First-principles data

r2SCAN with HSE06 band edges predicts that an Al-on-Zn substitution in AgGaS5Zn3 (P1) (site 1a at 0.5 0.34 1.0, in the growth that favours it most) has a defect formation energy ΔH_D,q (q = +1, E_F = E_V) of -1.26 eV, a defect formation energy ΔH_D,q (q = 0, E_F = E_V) of 1.55 eV and a defect formation energy ΔH_D,q (q = -1, E_F = E_V) of 4.72 eV. DFT-r2SCAN gives LaPd10Sr (Pmmm) a R(450 nm) of 54 %, a R(550 nm) of 59 %, a R(633 nm) of 60 % and a R(650 nm) of 59 %. DFT-r2SCAN gives Co3Ga2Gd (P6/mmm) a density of 8.76 g/cm³. DFT-r2SCAN gives OsTi3 (Immm) a heat of formation of -0.4 eV/atom. DFT-r2SCAN gives CuLuSe3Sr (Cmcm) a vibrational frequency with the highest IR intensity of 134 cm⁻¹, an intensity of the strongest IR band of 360 km/mol, a total IR intensity of 1142 km/mol and a highest longitudinal-optic (LO) polar mode frequency of 206 cm⁻¹. r2SCAN+U gives B2MnNi5O10 (Pmc21) a calculated bandgap of 0.0 eV. DFT-PBEsol predicts that BiNa2S4Sc (P2/m) (remark: doubtful) has a m_h* (harmonic average over directions) of 0.752 m_e. DFT-r2SCAN gives Sr2Pd4Sn3Bi (P-4m2) a R(450 nm) of 36 %, a R(550 nm) of 59 %, a R(633 nm) of 69 % and a R(650 nm) of 70 %.